{"formula": "3C-CSi", "case": "interstitial Na (Na(i)), at the chemical potential limit most favorable to the defect", "xc": "r2SCAN with HSE06 band edges", "midgap formation energy [eV]": 6.31}
{"formula": "MgS", "sg": "R3m", "case": "Mg self-interstitial (Mg(i)), at the chemical potential limit most favorable to the defect", "xc": "r2SCAN with HSE06 band edges", "remark": "further charges may be stable", "midgap formation energy [eV]": 0.32}
{"formula": "O6SnSrTe", "sg": "P312", "case": "Li substituting for Sr (Li(Sr)), at the chemical potential limit most favorable to the defect", "xc": "r2SCAN with HSE06 band edges", "remark": "further charges may be stable", "midgap formation energy [eV]": 2.02}
{"formula": "MgO6PdPt2", "sg": "Cmmm", "case": "F substituting for O (F(O)), Wyckoff 4j, x = 0, y = 0.15, z = 0.5, at equilibrium with the decomposition phases", "xc": "r2SCAN with HSE06 band edges", "remark": "further charges may be stable", "midgap formation energy [eV]": 1.95}